Calculations on Rh1 Sc6 Te2 (P-62m) with DFT (r2SCAN) yield a total magnetic moment of 1.0 μB/formula unit. Calculations on In4 Te1 (I4/m) with r2SCAN+rVV10 yield a total magnetic moment of 0.00 μB/formula unit. With r2SCAN+rVV10, we obtain for C1 Ca1 Mn1 O6 Si1 (R3) (remark: another spin order may be lower) a total magnetic moment of 5.0 μB/formula unit. Calculations on Co1 Mo1 Ta2 (Fm-3m) with DFT-PBEsol yield a total magnetic moment of 0.93 μB/formula unit. Calculations on Co2 La6 N9 Sr3 (I4/mmm) with DFT (r2SCAN) yield a total magnetic moment of 0.00 μB/formula unit. Calculations on CrRu2In (R-3m) with optB88-vdW (remark: not the ground state) yield a total magnetic moment of 0.00 μB/formula unit. With DFT (r2SCAN), we obtain for Mo1 N2 Zn1 (R3m) a total magnetic moment of 0.00 μB/formula unit. Calculations on RbBiCu2F8 (I422) with DFT (r2SCAN) yield a total magnetic moment of 0.00 μB/formula unit. Calculations on Cu3 F8 Li2 Mn1 (R-3m) with PBE+U (remark: another spin order may be lower) yield a total magnetic moment of 6.01 μB/formula unit. Calculations on Cl6 Li1 Re1 (C2/m) with rVV10 (remark: other calculations of this phase find no net moment) yield a total magnetic moment of 2.0 μB/formula unit. With DFT (r2SCAN), we obtain for Co3 Fe2 Mn1 (P4/mmm) a total magnetic moment of 14.01 μB/formula unit. Calculations on F3 Fe2 O1 (Cmcm) with DFT-PBEsol (remark: not the ground state; doubtful) yield a total magnetic moment of 9.00 μB/formula unit.